First-principles data

Li₄C₄Bi (#166) (spin-orbit: if heavy) was studied in Eliashberg theory (on r2SCAN's linear response, with PBEsol's spin-orbit correction), where its clean-limit coherence length (r2SCAN, with any SOC correction) equals 774 nm and its λ⟨ω²⟩ (r2SCAN, with any SOC correction) equals 5236 meV².

Within Eliashberg theory (on r2SCAN's linear response, with PBEsol's spin-orbit correction), A15 Zr₃Au (#223) is found to have a clean-limit coherence length (r2SCAN, with any SOC correction) of 103 nm, a λ⟨ω²⟩ (r2SCAN, with any SOC correction) of 168 meV² and a logarithmic moment ω_log of the Eliashberg spectral function at the r2SCAN level, after any spin-orbit correction of 14.6 meV.